Formula  Space group  Case  Theory  Remark  Result
CdAl4AsP3S  Pm  -  DFT-HSE06  doubtful: it includes the strain energy of another functional's geometry  alloy formation enthalpy from the R3m parent compounds CdAl$_4$P$_4$S and CdAl$_4$As$_4$S 2.266 meV/atom
Ag$_{15}$Al$_{16}$RhSe$_{24}$S$_8$  P1  -  r²SCANh  -  formation energy from the elements -0.81 eV atom⁻¹
CaYCo4  F-43m  -  DFT-r2SCAN  -  N(E$_F$) 1.23 per eV per atom
NiIr$_8$  I4/mmm  -  DFT-r2SCAN  -  elastic shear modulus 204 GPa; Young's modulus 515 GPa; Poisson ratio 0.26; crystal density 21.2 g/cm^3; hydrostatic bulk modulus 358 GPa; A^U 0.15
Ga$_3$AlN$_3$P  R3m  -1.5% biaxial strain in the (0001) plane  B3PW91  -  calculated bandgap energy 1.24 eV
BaSr$_2$Po$_3$  P$\bar{3}$m1  -  r²SCAN+rVV10 shifted to the HSE06 gap  -  refractive index in the long-wavelength limit 2.53; ε$_∞$ 6.41; n(589 nm) 2.87; optical birefringence (λ → ∞) 0.006; birefringence (λ = 589 nm) 0.014; absorption threshold for vertical transitions at α = 1 μm⁻¹ 2.51 eV
Ti$_4$CO$_5$  C2/m  -  r²SCAN+U  -  C-site V$_{zz}$ -0.38 ×10²¹ V/m²; η of the EFG at C 0.38
Cs$_3$RbAs$_4$H$_4$  P1  -  DFT-HSE06  -  wavenumber of the lowest-lying optical phonon at the Brillouin zone centre (negative if imaginary) 33.54 1/cm
bilayer with Mo$_x$W$_{1-x}$Se$_2$ (x = 0.25) on top of WSTe  -  -  r²SCAN+rVV10 with HSE06 band edges  -  CBO (Mo$_{0.25}$W$_{0.75}$Se$_2$ − WSTe) -0.560 eV
AcMgAgP2  P3m1  -  DFT-r2SCAN  -  electronic band gap at the r2SCAN level without SOC 1.08 eV
PdF$_4$  Fdd2  at 600 K  DFT-r2SCAN  -  phonon thermal conductivity in the a direction inside one 100 nm grain 1.6 W m⁻¹ K⁻¹; intragrain lattice thermal conductivity along b for a grain size of 100 nm 2.1 W m⁻¹ K⁻¹; lattice thermal conductivity along the c axis within a single 100 nm grain 1.1 W m⁻¹ K⁻¹
stibnite Sb2S3  Pnma  Cr on Sb's site, site 4c at 0.35 0.25 0.97  r²SCAN+rVV10 with HSE06 band edges  -  unpaired electron number in the q = 0 state 3; unpaired electron number in the q = -1 state 4
Sr$_2$CuSb  Fm$\bar{3}$m  -  DFT-PBEsol  -  average volume per atom 28.6 Å³ per atom
LaRh$_6$GeAs$_3$  P$\bar{6}$m2  -  DFT-r2SCAN  -  As 4p contribution to N(E$_F$) in states per eV per As atom 0.28
SrCaSb  I4/mmm  -  r²SCAN with spin–orbit coupling  The undoped crystal's own electrons and holes change the coefficient by 10 μV/K or more up to 10¹⁸ per cm³ at 300 K, up to 10²⁰ at 600 K and up to 10²¹ at 900 K, and the second set's often at heavier doping and lower temperature too. Those values, of which some even have their sign reversed, hang on the gap, and on giving electrons and holes the same relaxation time. r2SCAN usually makes a gap too narrow  intrinsic electrical conductivity in the a direction divided by the relaxation time at room temperature 0.015 ×10¹⁸ per Ω m s; intrinsic electrical conductivity in the a direction divided by the relaxation time at 600 K 0.89 ×10¹⁸ per Ω m s; intrinsic electrical conductivity in the a direction divided by the relaxation time at 900 K 3.9 ×10¹⁸ per Ω m s; c-axis electrical conductivity per relaxation time σ/τ of the undoped material at room temperature 0.0074 ×10¹⁸ per Ω m s; c-axis electrical conductivity per relaxation time σ/τ of the undoped material at 600 K 0.40 ×10¹⁸ per Ω m s; c-axis electrical conductivity per relaxation time σ/τ of the undoped material at 900 K 1.7 ×10¹⁸ per Ω m s
BaAu$_2$GaGe  P4/nmm  -  DFT-r2SCAN  -  reflectivity at 450 nm 60 %; reflectivity at 550 nm 62 %; reflectivity at 633 nm 60 %; reflectivity at 650 nm 61 %
BaAgSeF  P4/nmm  -  HSE06+D3  -  calculated minimum direct band gap 2.42 eV; crystal density 6.68 g/cm^3; decomposition energy ΔE$_d$ (compound minus competing phases) -60 meV/atom
Tl3SbS3  R3m  -  the study of doping limits (r²SCAN+rVV10, against HSE06's band edges)  -  depth of the n-type pinning level below the bottom of the conduction band 0.32 eV
Fr2AgAmBr6  Fm-3m  -  r²SCAN+rVV10  -  n(Ag 4d) per atom summed over filled states 9.9; normalized first moment of the occupied Ag 4d projected density of states about the VBM -2.54 eV; n(Am 6d) per atom summed over filled states 2.0; n(Am 5f) per atom summed over filled states 6.3; normalized first moment of the occupied Am 5f projected density of states about the VBM -0.85 eV; n(Br 4p) per atom summed over filled states 5.5
ordered In₀.₂₅Ga₀.₂₅Al₀.₅N  P4̄m2, no. 115  temperature: 300  Boltzmann equation in PET-MAD, on a structure that the potential relaxed and DFT didn't  -  orientationally averaged κ$_{ph}$ at room temperature from the BTE with MLIP force constants 96.30 W m⁻¹ K⁻¹; maximum directional lattice thermal conductivity κ$_{lat}$ at room temperature (BTE with MLIP force constants) 118.27 W m⁻¹ K⁻¹; smallest eigenvalue of κ$_{lat}$ (ML potential, phonon BTE, T = 300 K) 52.36 W m⁻¹ K⁻¹; max-to-min anisotropy ratio of the phonon thermal conductivity at room temperature from BTE calculations with a machine-learned force field 2.26; orientation-averaged phonon thermal conductivity at room temperature excluding phonon-isotope scattering (BTE with MLIP force constants) 98.71 W m⁻¹ K⁻¹; mean relative phonon linewidth at room temperature (BTE, machine-learning potential) 0.30 %
MgB2O4  Cccm  -  DFT-r2SCAN  -  average volume per atom 8.2 Å³ per atom
Ac$_2$PaSnN$_5$  Cmc2$_1$  -  DFT-r2SCAN  -  mean Ac Bader volume 21.6 Å3; mean Pa Bader volume 16.6 Å3; mean Sn Bader volume 14.0 Å3; mean N Bader volume 15.2 Å3
film of hexagonal SrAg$_5$(0001) on orthorhombic CaNb$_2$O$_4$(010)  -  -  r²SCAN+rVV10  -  d$_{min}$ (film–substrate) 2.95 angstrom; interface dipole 1.69 eV
Sc2AgZn2  P4/mbm  -  DFT-r2SCAN  -  Sc-site V$_{zz}$ -2.64 ×10²¹ V/m²; η of the EFG at Sc 0.81; magnitude of C$_Q$(Sc) 14.0 MHz; highest nuclear quadrupole resonance frequency of scandium 2.80 MHz; Ag-site V$_{zz}$ 12.1 ×10²¹ V/m²; η of the EFG at Ag 0.00